{"compound": "alpha-Cd3As2", "space_group": "I4_1/acd", "method": "OFR2", "formation energy [eV/atom]": -0.13, "measured": "formation enthalpy -9.1 kcal/mol (tetragonal, 298 K)"}
{"compound": "C5H5BO4", "space_group": "P2_1/c", "method": "r2SCAN+D3(BJ)", "remark": "doubtful", "mean electron effective mass [m_e]": 5.88}
{"compound": "TiMo2Mn", "space_group": "F-43m", "method": "PET-OMat-S (machine-learned potential)", "volume [Å³/atom]": 14.5}
{"compound": "Ag3 Bi1 O3", "space_group": "I4_1", "system": "oxygen self-interstitial, in equilibrium with the host's decomposition products", "method": "r2SCAN with HSE06 band edges", "remark": "further charges may be stable", "formation energy with Fermi level at valence band top (charge 0) [eV]": 1.57, "formation energy with Fermi level at valence band top (charge -1) [eV]": 2.49, "formation energy with Fermi level at valence band top (charge -2) [eV]": 3.72}